Simulation summary

- BaCd2Sb2 (P-3m1), element: Ba: PBEsol, harmonic, at constant volume harmonic heat capacity at 298 K by PBEsol 122.5 J/(mol K)